* FeMn2Nb3 (P4/mmm, #123): DFT (r2SCAN) unscreened Drude plasma energy 4.14 eV, lowest of the three principal unscreened plasma energies 3.92 eV, energy of the lowest plasmon mode 11.19 eV, solar energy absorption of an opaque layer 39 %, T_lum (film thickness 10 nm) 11 %, hyperbolic bandwidth 0.00 eV